Calculated properties

Crystal; Space group; Theory; Remark; Result
Ba2HfReN5; Pnma; r2SCAN; -; net magnetic moment per f.u. 0.00 μ_B
hexagonal GeMn₃; #194; LDA+SOC; -; total spin moment 5.73 μB per formula unit
Li₂Mn₁₃Ge₅ (lithium manganese germanide); #160; PBE; -; net magnetic moment 5.0 μB/formula unit
CoPd; R-3m; PBEsol; -; magnetic moment 2.17 μB/formula unit
intermetallic TaMo₈Fe; #83; r2SCAN; -; total magnetic moment 2.52 μB per formula unit
LiCa7Mn8Te8O48; P312; r²SCAN+U; the magnetic order is undecided; magnetic moment 23.00 μB/formula unit
intermetallic Ni₉AuSn₂; #123; r2SCAN; another spin order may be lower; total magnetic moment 2.77 μB/formula unit
intermetallic Pu₃Pb; #99; rMS-RPBEl; -; total spin moment 0.00 μB per formula unit